r²SCAN gives Ni3Pd2Cu3 (space group P4mm, no. 99) a theoretical density of 9.95 g/cm³, an energy relative to competing phases of 71 meV per atom, a cohesion energy of 4.23 eV atom⁻¹ and an electronic density of states at the Fermi level N(EF) of 0.61 per eV per atom. r²SCAN gives MgMnTiS4 (space group Imma, no. 74) a mean force-constant self-term for Mg of 102 N/m, a mean force-constant self-term for Mn of 91 N/m, a mean force-constant self-term for Ti of 105 N/m and a mean force-constant self-term for S of 114 N/m. HSE predicts that the (010) surface of Au4AgSn (space group C2/m) (13.2 Å film) has a theoretical bandgap energy of 0.0 eV. GGA-PBEsol predicts that RbCd4P2Bi (space group R-3m, no. 166) has a heat of formation of -0.1 eV atom⁻¹. r²SCAN gives FeRhCu2 (space group I-4m2, no. 119) a heat of formation of 0.0 eV atom⁻¹. r²SCAN predicts that Zr6ZnAl (space group P4/mmm, no. 123) has a 450 nm reflectance of 53 %, a 550 nm reflectance of 56 %, a 633 nm reflectance of 59 % and a 650 nm reflectance of 59 %. HSE predicts that MoGeSi (space group I4mm, no. 107) has a bulk modulus B of 207 GPa. r²SCAN+rVV10 gives Rb3Nd2BiSe6 (space group C2/m, no. 12) a density-of-states mass of conduction electrons of 1.6 m₀, an effective DOS Nc (T = 300 K) of 5e+19 per cm³, a spacing of the two lowest CBs of 0.21 eV, a hole effective mass mp* of 1.7 m₀, a hole density-of-states effective mass of 5.8 m₀ and an effective density of states in the valence band at 300 K of 3.5e+20 per cm³. HSE06+SOC predicts that hole carriers in Pb2Se5 (space group P1, no. 1) has a Seebeck coefficient α for a doping density of 1e+18/cm³ at 300 K of 434 uV/K, a Seebeck coefficient α for a doping density of 1e+19/cm³ at 300 K of 242 uV/K, a Seebeck coefficient α for a doping density of 1e+20/cm³ at 300 K of 101 uV/K and a Seebeck coefficient α for a doping density of 1e+21/cm³ at 300 K of 58 uV/K. r²SCAN gives Cr3S4-type Co3Se4 an interband contribution to ε2 at 3 eV of 11 and an interband contribution to ε2 at 5 eV of 6.8. HSE predicts that Mg2TeSe (space group R3m, no. 160) has a theoretical minimum direct energy gap of 2.63 eV and a theoretical Eg^SOC of 2.34 eV. r²SCAN predicts that Sc4NiZn2Ga (space group R-3m, no. 166) (remark: metallic, and in good metals electrons carry most of the heat) has a K/G of 1.85, a longitudinal acoustic velocity of 5.51 km/s, a transverse speed of sound of 3.09 km/s, a Debye sound velocity vD of 3.44 km/s, a θ_Debye of 392 K and a minimum lattice thermal conductivity of 0.96 W/m-K. r²SCAN with hybrid band edges gives amorphous Ti0.7Ga0.3O1.35N0.34 on 4H-SiC (remark: a learned potential made the glass; this method failed a lab check: barrier for electrons) a conduction-band offset ΔEc (Ti0.7Ga0.3O1.35N0.34 minus 4H-SiC) of -0.404 eV. r²SCAN predicts that BaCa4Cd (space group P4/mmm, no. 123) (-1.5% biaxial strain in the (001) plane) has a softest optical mode frequency at q = 0 (negative if unstable) of 34.87 cm-1. GGA-PBEsol gives Zn substituting for Tl (6-fold site) in Cs2Tl3Br5 (space group C2/m) (1 in 9) a ΔE_sub of 1.6 eV. HSE predicts that TaPd3 (space group P63/mmc) has a theoretical bandgap energy of 0.0 eV.